According to HSE06+D3, C4H8I4Sn (P-421c) (+1% biaxial strain in the (110) plane) has a calculated lowest direct bandgap of 4.245 eV.

At the DFT-r2SCAN level, ScTi4N6 (Cmcm) shows a V/N of 10.1 Å³ per atom.

According to DFT-PBEsol, Al4P3N (No. 160) has a frequency of the lowest Γ-point optical mode (negative values denote imaginary frequencies) of 78.18 cm^-1.

According to r2SCAN+SOC, electrons in KNOF2 (Pnma) (remark: The electrons are so heavy that they may hop rather than move in bands, which the calculation assumes) has a Seebeck coefficient S at T = 600 K and doping concentration 1e+18 cm⁻³ of -808 μV/K, a Seebeck coefficient S at T = 600 K and doping concentration 1e+19 cm⁻³ of -610 μV/K, a Seebeck coefficient S at T = 600 K and doping concentration 1e+20 cm⁻³ of -411 μV/K and a Seebeck coefficient S at T = 600 K and doping concentration 1e+21 cm⁻³ of -213 μV/K.

According to r2SCAN+SOC, InSn2Br5 (No. 140) has a hole-band spin splitting of 0.00 meV, a valence-band spin-splitting coefficient α of 0.00 eV Å, a conduction-band spin splitting Δ_c of 0.00 meV and a conduction band spin splitting parameter α_c of 0.00 eV Å.

At the DFT-r2SCAN level, CsRuInH6 (No. 149) shows a m_h (∥ ab) of 5.2 mₑ.

At the DFT-r2SCAN level, InZr4S8 (No. 216) shows a mean atoms-in-molecules (AIM) basin volume for In of 19.9 Å³, a mean atoms-in-molecules (AIM) basin volume for Zr of 13.2 Å³ and a mean atoms-in-molecules (AIM) basin volume for S of 28.5 Å³.

According to DFT-r2SCAN, RaGd2PtO5 (No. 127) has a m_h (∥ ab) of 4.8 mₑ and a hole effective mass along the c axis of 1.3 mₑ.

According to DFT-r2SCAN, MAX-phase niobium gallium carbide (+1.2% biaxial strain in the (11-20) plane) has a frequency of the lowest Γ-point optical mode (negative values denote imaginary frequencies) of 79.48 cm^-1.

At the r2SCAN shifted to the HSE06 gap level, Ag7TaS6 (No. 7) shows a long-wavelength refractive index of 2.74, an optical dielectric constant of 7.48, a real refractive index (589 nm) of 3.12, a long-wavelength refractive-index anisotropy of 0.089, a birefringence (λ = 589 nm) of 0.158 and an absorption threshold for vertical transitions at α = 1 μm⁻¹ of 1.93 eV.

At the DFT-r2SCAN level, PdIn5 (P4/mmm) (-0.75% uniaxial strain along [110]) shows a unit-cell edge length a of 4.604 Å, a c of 7.096 Å, a crystal density of 7.511 g/cm^3, an avg. NN distance r_NN of 2.827 Å, a shortest In–X distance (X in the first shell) of 2.784 Å and a maximum first-shell bond length around indium of 3.272 Å.

At the DFT-r2SCAN level, Sc4ZrIn2 (No. 2) shows an E_form of -0.31 eV per atom.